Crystal  Symmetry  Functional  Remark  Result
MgZn$_2$Se$_3$  P3m1, No. 156  SevenNet-l3i5 (machine-learned potential)  -  unit cell volume (12 atoms) 297.4 Å³; volume per atom 24.78 Å³
BaSrTi$_2$O$_6$  Fm$\bar{3}$m, No. 225  optB88-vdW  -  cell volume 502.7 Å³; number of atoms in the cell 40
Ga4AlN5  R3m  GGA-PBEsol  -  unit cell volume (hexagonal axes) 335.6 Å³; number of atoms in the cell 30
zincblende AlP  -  GGA-PBE  -  unit-cell volume (8 atoms) 166.9 Å³
Ba$_4$PdPt$_3$  P$\bar{3}$m1, No. 164  r²SCAN  -  volume of the conventional unit cell 245.0 Å³; number of atoms in the cell 8; volume per atom 30.62 Å³
MoVW$_2$  F$\bar{4}$3m, No. 216  HSE  -  cell volume V 240.2 Å³; number of atoms in the cell 16; volume per atom 15.01 Å³
TaNb$_4$W$_5$  P4/mmm, No. 123  PET-MAD-S 1.6 (machine-learned potential)  -  unit cell volume 169.9 Å³; number of atoms in the cell 10
Sr$_3$VPO$_8$  R3m, No. 160  GGA-PBEsol  -  cell volume (hexagonal axes, Z = 3) 515.8 Å³
Mn$_2$IrPd  P4/mmm, No. 123  PET-OMat-S (machine-learned potential)  not the ground state  cell volume V 58.65 Å³; number of atoms in the cell 4
K2PdS2  Immm  HSEsol  -  unit cell volume 234.3 Å³; number of atoms in the cell 10
Lu$_2$Au$_2$In  P4/mbm, No. 127  r2SCAN+SOC  -  unit cell volume (10 atoms) 219.8 Å³; volume per atom 21.98 Å³
RhPtAl$_2$  Fm$\bar{3}$m, No. 225  GGA-PBEsol  -  cell volume (16 atoms) 219.6 Å³
K$_2$InCl$_5$  C2, No. 5  AM05  -  unit-cell volume (Z = 2) 582.7 Å³
Ba$_2$AgTeO$_6$  I4/mmm, No. 139  r²SCAN  -  cell volume (Z = 2) 293.0 Å³
Pb$_2$ZrRuO$_6$  R3m, No. 160  GGA-PBE  -  volume of the unit cell (hexagonal axes, Z = 3) 410.9 Å³
Mg$_4$La$_4$BiAs$_3$O$_2$  Amm2, No. 38  GGA-PBEsol  -  unit cell volume 587.1 Å³; number of formula units Z 2; volume per atom 20.97 Å³